Calculated properties

formula & symmetry & system & functional & non-dissociative N$_{2}$ adsorption energy with the r2SCAN functional [eV] \\
\hline
Co$_{2}$TiScSi$_{2}$ & P2$_{1}$/c & (011) surface plane & DFT (r2SCAN) & -1.26 \\
Ir$_{7}$Mn & Fm-3m & (111) surface plane & DFT (r2SCAN) & -0.62 \\